crystal  space group  system  functional  calculated E<sub>gap</sub> [eV]  lab value
rhombohedral europium neptunium oxide EuNpO<sub>4</sub>  R-3m  -  hybrid DFT (HSE06)  2.23  -
2H delafossite copper aluminum dioxide  -  (10-10) biaxial strain, ε = +0.5%  WC  1.83  -
monoclinic CsBiGeO<sub>4</sub>  P2<sub>1</sub>/m  -  hybrid DFT (HSE06)  4.71  -
monoclinic barium silver thorium selenide Ba<sub>2</sub>Ag<sub>2</sub>ThSe<sub>5</sub>  C2/m  -  hybrid DFT (HSE06)  1.70  -
orthorhombic GePb<sub>5</sub>C<sub>2</sub>  Pmm2  -  hybrid DFT (HSE06)  0.00  -
(10-11) rhombohedral sodium barium arsenide Na<sub>4</sub>BaAs<sub>2</sub> surface  R-3m  film 12.8 angstroms in thickness  HSEsol  0.46  -
Zr2Sb2S  I4/mmm  -  HSE12  0.00  -
hexagonal tantalum manganese boride TaMnB  P-62m  -  DFT (r2SCAN)  0.00  -
rhombohedral strontium tin arsenide Sr<sub>14</sub>Sn<sub>3</sub>As<sub>12</sub>  R3  -  hybrid DFT (HSE06)  1.48  -
Ga7AlS8  P3m1  -1% uniaxial strain along [11-20]  DD-RSH-CAM  2.53  -
NiTeSe4  P-1  -  hybrid DFT (HSE06)  0.00  -
cubic krypton  Fm-3m  -  rVV10  6.77  Kr (solid, Fm-3m): band gap 11.61 eV
tetragonal calcium scandium rhodium arsenide Ca<sub>2</sub>ScRh<sub>7</sub>As<sub>3</sub>  I-4m2  -  DFT (r2SCAN)  0.00  -
monoclinic SnAs<sub>4</sub>S<sub>7</sub>  P2<sub>1</sub>/m  -  r2SCAN+rVV10  0.15  -
cubic HfAuCuIn intermetallic  F-43m  (1 1 0) surface plane, film 4.6 angstroms in thickness  hybrid DFT (HSE06)  0.00  -
orthorhombic calcium zinc titanium oxide CaZn<sub>2</sub>Ti<sub>2</sub>O<sub>7</sub>  Imm2  -  hybrid DFT (HSE06)  4.31  -
(1 0 0) tetragonal yttrium manganese iron silicide YMnFeSi<sub>2</sub> surface  I-4m2  film 3.8 angstroms in thickness  hybrid DFT (HSE06)  0.00  -
tetragonal ordered Ba<sub>0.5</sub>Ca<sub>0.5</sub>Se  P4/mmm  -  TPSSh  2.69  -
CaLaPTe  R3m  -  r2SCAN+SOC  0.97  -
monoclinic C<sub>8</sub>H<sub>6</sub>N<sub>6</sub>NiZn  C2/c  -  hybrid DFT (HSE06)  5.20  -
orthorhombic BaSrCa<sub>2</sub>Cu<sub>2</sub>N<sub>2</sub>  Amm2  -  DFT (r2SCAN)  0.00  -
Cs2NbI2Br4  I4/mmm  -  hybrid DFT (HSE06)  1.10  -
cubic sodium lithium zinc fluoride NaLi<sub>3</sub>Zn<sub>4</sub>F<sub>12</sub>  Im-3  -  hybrid DFT (HSE06)  6.59  -
K2PbNp3S8  R3m  -  hybrid DFT (HSE06)  2.25  -
rutile GeO2  P42/mnm  (100) surface, 4.4 Å film  HSE06@PBE  4.42  bulk GeO2 (rutile, P42/mnm): band gap 4.68 eV
trigonal GaAlNP  P3m1  -2.25% uniaxial deformation along [11-20]  DFT (LDA)  0.00  -
cubic Ni<sub>3</sub>B<sub>7</sub>O<sub>13</sub>I  F-43c  -  hybrid DFT (HSE06)  4.01  -
monoclinic platinum titanium selenide PtTi<sub>2</sub>Se<sub>6</sub>  C2/m  -  hybrid DFT (HSE06)  0.24  -
monoclinic GaGe<sub>3</sub>Cl<sub>7</sub>  C2/m  -  hybrid DFT (HSE06)  3.01  -
In2Ti2O7  C2/m  +1% biaxial strain in the (001) plane  DFT (r2SCAN)  3.71  -
orthorhombic aluminum orthotantalate  Cmmm  cell parameters taken from GaTaO<sub>4</sub>  rMGGAC  2.54  -
Ba2Fe(BO3)2  P-1  -  hybrid DFT (HSE06)  4.06  -